DFT results

r2SCAN meta-GGA run on InAl3P4 (P-43m) finished: band gap's slope at 300 K = -0.35 meV/K, band gap's zero point shift = -87 meV, band gap's shift at 300 K = -156 meV, band gap's change from 0 to 300 K = -69 meV, mean electronic permittivity = 7.80
r2SCAN meta-GGA run on monoclinic ZnAs2 finished: band gap's slope at 300 K (by vibrations at a fixed lattice) = -0.23 meV/K, band gap's zero point shift (by vibrations at a fixed lattice) = -34 meV, band gap's shift at 300 K (by vibrations at a fixed lattice) = -84 meV
r2SCAN meta-GGA run on beta-Sr2SiO4 finished: band gap's slope at 300 K (by vibrations at a fixed lattice) = -1.32 meV/K, band gap's zero point shift (by vibrations at a fixed lattice) = -596 meV, band gap's shift at 300 K (by vibrations at a fixed lattice) = -829 meV
r2SCAN meta-GGA run on orthorhombic ZnGeAsP (I212121) finished: band gap's slope at 300 K = -0.33 meV/K, band gap's zero point shift = -60 meV, band gap's shift at 300 K = -124 meV, band gap's change from 0 to 300 K = -64 meV, mean electronic permittivity = 11.80
r2SCAN meta-GGA run on tetragonal Ga2CuAgSe4 (I-4) finished: band gap's slope at 300 K = -0.10 meV/K, band gap's zero point shift = -44 meV, band gap's shift at 300 K = -52 meV, band gap's change from 0 to 300 K = -8 meV, mean electronic permittivity = 8.90
r2SCAN meta-GGA run on cubic Al6Cd4O12Te (I-43m) finished: band gap's slope at 300 K = -1.01 meV/K, band gap's zero point shift = -494 meV, band gap's shift at 300 K = -686 meV, band gap's change from 0 to 300 K = -192 meV, mean electronic permittivity = 3.30